- Pb2SnCl6 in P42/mnm: r²SCAN+rVV10 energy above hull (E_hull) 84 meV/atom, cohesion energy 3.25 eV per atom, mass density 4.24 g/cm3, ΔE_f with SOC -1.224 eV per atom
- Ag11V6O26 in P-1, #2, temperature: 300, mass of: Ag, mass: 63.5: Boltzmann equation in r²SCAN+U, with Ag's mass set to 63.5 average frequency-normalised phonon broadening at 300 K from Boltzmann transport in r2SCAN+U with a modified mass for one element 4.04 %, relative coherence contribution to the lattice thermal conductivity at 300 K (BTE, r2SCAN+U, mass of one element modified) 37.50 %, four-phonon scattering fraction for heat-carrying phonons at 300 K (BTE, r2SCAN+U, one element's mass changed) 12.6 %, phonon mean free path at 50% cumulative lattice thermal conductivity at 300 K (BTE, r2SCAN+U, one element's mass changed) 17.7 nm
- Na4SiO4 in P-1, #2: DFT-r2SCAN enthalpy of formation -2.3 eV per atom [experiment: formation enthalpy = -490.3 kcal/mol, or -2.362 eV/atom (single crystal, 298 K)]
- Ag3CrO4F in P-43m: DFT-r2SCAN bulk modulus 76 GPa
- Nb11Cr in Cmmm, #65: DFT-HSE06 density of states within about 0.4 eV of the Fermi energy 1.034 states/eV per atom
- TaNbPd in I4mm, #107: DFT-r2SCAN tantalum 5d density of states at the Fermi energy per eV per tantalum atom 1.01, niobium 4d density of states at the Fermi energy per eV per niobium atom 0.98, palladium 4d density of states at the Fermi energy per eV per palladium atom 0.17
- WCr in Imma, #74: DFT-r2SCAN unscreened plasma frequency 4.41 eV, rms electron group velocity at E_F 5.84 ×10⁵ m/s, electrical resistivity times electron MFP 15.8 ×10⁻¹⁶ Ω m², smallest intraband plasma frequency 3.92 eV, maximum plasma frequency 4.70 eV, ρ × λ (best axis) 13.8 ×10⁻¹⁶ Ω m²
- ErFe5P3 in Pnma, #62: DFT-r2SCAN largest sphere-integrated spin magnetic moment (4f moments omitted) 2.89 μB, average spin splitting in the highest 1 eV of occupied states 0.023 eV, avg. spin splitting (CBM to CBM + 1 eV) 0.015 eV, maximum current spin polarization 9 %, relative energy of the lowest-lying non-altermagnetic spin structure (lowest altermagnet taken as zero) 26 meV per magnetic atom